First-principles data

With r2SCAN, we obtain for Cu10ZnNiTe8 (space group P-4) a density of 7.19 g/cm³, an energy above competing phases of 59 meV/atom, a cohesive energy of 3.25 eV/atom and a states at Fermi level of 0.67 per eV per atom.